With PBE+D3(BJ), we obtain for zinc-blende BP a unit cell volume (Z = 4) of 93.65 Å³.

With r2SCAN+U, we obtain for F₄₈Mn₂₃Zn (space group No. 1) a unit cell volume (72 atoms) of 925.9 Å³ and a volume per atom of 12.86 Å³.

Calculations on BGaN₂ (space group No. 160) with PET-OMat-S (machine-learned potential) yield a unit cell volume (hexagonal axes) of 210.6 Å³ and a number of formula units Z of 6.

Calculations on Ge₂SSe (space group No. 26) with rev-vdW-DF2 yield a unit cell volume of 178.4 Å³ and a number of formula units Z of 2.

With DFT (r2SCAN), we obtain for InN₆Sc₂Y₃ (space group No. 12) a unit cell volume (Z = 2) of 319.2 Å³ and a volume per atom of 13.30 Å³.

With DFT (r2SCAN), we obtain for ordered Hf₀.₅Zr₀.₅Pb₂ (space group No. 2) a unit cell volume of 302.8 Å³ and a number of atoms in the cell of 12.

With DFT-PBEsol, we obtain for Ba₂Ga₃PbPt₂ (space group No. 1) a unit cell volume of 193.6 Å³, a number of atoms in the cell of 8 and a volume per atom of 24.20 Å³.

Calculations on CuAuSn (space group Pnma) with DFT (r2SCAN) yield a unit cell volume (Z = 4) of 221.0 Å³ and a volume per atom of 18.42 Å³.

With r2SCAN+rVV10, we obtain for BaCaTe₂ (space group No. 59) a unit cell volume of 300.7 Å³, a number of formula units Z of 2 and a volume per atom of 37.59 Å³.

Calculations on HfSeSi (space group No. 129) with DFT-PBE yield a unit cell volume of 116.5 Å³ and a number of atoms in the cell of 6.

Calculations on YPdIn (space group F-43m) with DFT-PBE yield a unit cell volume (12 atoms) of 298.9 Å³ and a volume per atom of 24.91 Å³.

With hybrid DFT (HSE06), we obtain for In₃IrScSn₂Y₂ (space group No. 38) a unit cell volume of 419.8 Å³ and a number of atoms in the cell of 18.

Calculations on Mn₂N₃Sb (space group No. 36) with r2SCAN+rVV10 yield a unit cell volume of 322.8 Å³, a number of formula units Z of 4 and a volume per atom of 13.45 Å³.

Calculations on N₆Ta₃Ti (space group No. 14) with DFT (r2SCAN) yield a unit cell volume of 214.8 Å³ and a number of formula units Z of 2.

With PET-MAD-S 1.6 (machine-learned potential), we obtain for Ge₆NbW₂ (space group No. 21) a unit cell volume (18 atoms) of 275.6 Å³ and a volume per atom of 15.31 Å³.

With r2SCAN+rVV10, we obtain for MoSe₈V₃ (space group No. 6) a unit cell volume of 244.9 Å³ and a number of formula units Z of 1.

Calculations on Sn2Zn3Se2Te3 (space group C2/m) with PET-OMAD-S (machine-learned potential) yield a unit cell volume (20 atoms) of 481.0 Å³ and a volume per atom of 24.05 Å³.

With DFT (LDA), we obtain for LiPbPdY (space group No. 216) a unit cell volume (16 atoms) of 295.4 Å³.

With PET-MAD-S 1.6 (machine-learned potential), we obtain for antiperovskite HLi₃Se a unit cell volume (5 atoms) of 61.06 Å³.

With DFT-PBE, we obtain for Cu₂F₁₅Pb₂ (space group No. 2) a unit cell volume of 325.5 Å³ and a number of atoms in the cell of 19.

Calculations on Cd₂HgSe₅Zn₂ (space group No. 8) with Stillinger-Weber (force field) yield a unit cell volume of 513.7 Å³ and a number of atoms in the cell of 20.

With HSE06+D3, we obtain for Al2SnI6 (space group R3) a unit cell volume (hexagonal axes, Z = 3) of 1169 Å³.

With BEEF-vdW, we obtain for SiTa₅ (space group No. 65) a unit cell volume of 209.8 Å³, a number of atoms in the cell of 12 and a volume per atom of 17.48 Å³.

With DFT (r2SCAN), we obtain for Ba₃LaO₉Rh₂ (space group No. 164) a unit cell volume (Z = 1) of 219.9 Å³ and a volume per atom of 14.66 Å³.